Calculated properties

formula	space group	system	functional	remark	result
Ag2ZrTeO6	R-3, No. 148	-	r2SCAN shifted to the HSE06 gap	-	refractive index in the long-wavelength limit 2.10; ε∞ 4.39; 589 nm refractive index 2.15; long-wavelength birefringence 0.023; birefringence Δn at 589 nm 0.026; Abbe's number 31
Sr2CaSe3	Immm	-	r2SCAN+rVV10	-	b-axis hole effective mass 0.75 m₀; a-axis hole effective mass 0.82 m₀; hole mass parallel to the c-axis 0.83 m₀
MgNiO2	R-3m, No. 166	temperature: 300, mass of: Mg, mass: 58.7	Boltzmann equation in r2SCAN+U, with Mg's mass set to 58.7	without scattering by spins	average lattice thermal conductivity at 300 K (BTE, r2SCAN+U) with the atomic mass of one element changed 25.62 W/(m·K); κL along the highest-κL direction with one element's mass modified (BTE, r²SCAN+U, 300 K) 26.49 W/(m·K); κ_lat along the lowest-conductivity axis (T = 300 K, BTE, r²SCAN+U, mass of one atomic species changed) 25.19 W/(m·K); lattice thermal conductivity anisotropy ratio κ_max/κ_min at 300 K (BTE, r2SCAN+U, one element's mass changed) 1.05; isotopically pure κ_lat at 300 K (orientational average, phonon BTE, r²SCAN+U, mass substitution on one element) 26.72 W/(m·K); a-axis phonon thermal conductivity κph at T = 300 K (Boltzmann transport, r2SCAN with Hubbard U, one element's mass artificially changed) 25.19 W/(m·K)
Ag2HgSnSe3S	Cm	(110) surface, ending in half a plane of Hg over Se, from the bulk band edges	r2SCAN+rVV10	-	conduction band minimum below the vacuum level 5.23 eV
HfTiW2Si4	Pmmm, No. 47	-	optB88-vdW	doubtful: it includes the strain energy of another functional's geometry	ΔHf -0.05 eV per atom
HoNi2Ge2	I4/mmm	-	DFT (r2SCAN)	-	principal component of the electric field gradient at the nickel site 0.66 ×10²¹ V/m²; Ni-site field-gradient asymmetry parameter 0.00; magnitude of the Ni quadrupole coupling constant 2.60 MHz; highest Ni NQR frequency 1.30 MHz; principal component of the electric field gradient at the germanium site 7.41 ×10²¹ V/m²; Ge-site field-gradient asymmetry parameter 0.00
Co2P5O15	P2/c, No. 13	-	r2SCAN+U	without LO-TO splitting	highest optical phonon frequency at Γ 1261 cm⁻¹
Ti2Ge3Si	Pmma	at 600 K	DFT (r2SCAN)	-	median mean free path (MFP) of heat-conducting phonons 19 nm; thermal-conductivity-weighted median phonon group velocity 3.2 km s⁻¹; median τ of heat-carrying phonons 5.3 ps
Cd2Ge2As3P	C2, No. 5	V_Ge, in the growth limit that most favours this defect	r2SCAN+rVV10 with HSE06 band edges	-	formation energy for EF in the middle of the band gap 1.44 eV
cubic BAs	-	C_As-V_As	hybrid DFT (HSE06)	C_As–v_As(-1) can rearrange into a lower defect	total magnetization for charge state q = -1 1 μ_B
SmPd5Ag4	P4/mmm, No. 123	-	DFT (r2SCAN)	-	ρph(300 K) along the best-conducting direction (r2SCAN) 7.19 μΩ cm
Ru3Ge	Pm-3m, No. 221	-	MS-B86bl	-	net magnetic moment μ 0.49 μB per atom
K2SnAs2O6	P-3m1, No. 164	-	DFT (r2SCAN)	-	hole eff. mass (ab plane) 3.2 m₀; hole mass parallel to the c-axis 10 m₀
BaAu2Ge2	I4/mmm, No. 139	-	r2SCAN with the coupling to phonons	-	r2SCAN Sommerfeld coefficient 7.27 mJ/(mol K²)
Ba3Pd4Al4	Cmcm, No. 63	-	DFT (r2SCAN)	-	electronic density of states at the Fermi level N(EF) 0.52 per eV per atom
3C-SiC	F-43m, No. 216	-	DFT (r2SCAN)	-	net magnetic moment μ 0.00 μB per atom